Simulation summary

Formula; Symmetry; Method; Number of electrons in occupied 6s states per Tl atom; Occupied Tl 6s band center relative to the valence band maximum [eV]; Number of electrons in occupied 6p states per Tl atom; Number of electrons in occupied 3d states per Cr atom; Occupied Cr 3d band center relative to the valence band maximum [eV]; Number of electrons in occupied 5s states per Sb atom
Tl3CrSb2Se6; C2/m, monoclinic; r2SCAN+rVV10; 1.9; -5.35; 1.0; 4.7; -2.64; 1.9